At the r²SCAN+rVV10 level, CuPI5 in P1 shows a conventional cell volume (21 atoms) of 761.7 Å³ and a volume per atom of 36.27 Å³.
According to r²SCAN, Sn3Ge6Si5 in R3m has a conventional cell volume (hexagonal axes) of 1016 Å³, a number of formula units Z of 3 and a volume per atom of 24.19 Å³.
According to r²SCAN, Y6Cs2Ge5Se7 in P1 has a conventional cell volume (Z = 1) of 593.2 Å³.
At the PET-OMat-S (machine-learned potential) level, AuRb4I2Cl in Cmmm shows a conventional cell volume (Z = 2) of 762.6 Å³ and a volume per atom of 47.66 Å³.
At the GGA-PBEsol level, CsCl-type YSb in Pm-3m shows a conventional cell volume of 52.62 Å³ and a number of formula units Z of 1.
According to GGA-PBEsol, CrCoNi3 in Cm has a conventional cell volume (Z = 2) of 104.1 Å³.
At the r²SCAN level, titanium(IV) carbide (TiC) in I4/mmm shows a conventional cell volume (4 atoms) of 40.53 Å³.
At the r²SCAN-L level, CrBO4 in I-4 shows a conventional cell volume (12 atoms) of 147.2 Å³ and a volume per atom of 12.27 Å³.
At the r²SCAN level, PbCuLa3S7 in P6_3 shows a conventional cell volume (24 atoms) of 578.2 Å³.
According to GGA-PBEsol, AlFe6AsN2 in I-42m has a conventional cell volume of 200.8 Å³ and a number of atoms in the cell of 20.
At the r²SCAN level, RhSnCl5 in P21 shows a conventional cell volume (Z = 2) of 418.5 Å³.
According to r²SCAN+rVV10, orthorhombic indium(II) sulfide has a conventional cell volume of 189.4 Å³ and a number of atoms in the cell of 8.